First-principles data

Formula & Symmetry & Method & Largest clamped Pockels coefficient r [pm/V] & Largest clamped n³r [pm/V] & Clamped n³r over the permittivity along the field in the best direction [pm/V] \\
\hline
Hf2S5Se & Pm, no. 6 & at 0 K, r²SCAN+rVV10 & 9.15 & 231.4 & 21.55 \\